| compound | symmetry | functional | result |
|---|---|---|---|
| beta-Ti | - | RPBE | conventional cell volume (2 atoms) 35.67 Å³; volume per atom 17.83 Å³ |
| Lu2Po6Rb3Sc | C2/m | LC-ωPBE | unit cell volume (24 atoms) 895.9 Å³; volume per atom 37.33 Å³ |
| NiPt2Cu4 intermetallic | R3m | DFT-PBEsol | volume of the unit cell (hexagonal axes, 21 atoms) 263.7 Å³; volume per atom 12.56 Å³ |
| Mg2PbSnTe4 (magnesium lead tin telluride) | P2/m | PET-MAD-S 1.6 (machine-learned potential) | unit cell volume (Z = 1) 240.6 Å³ |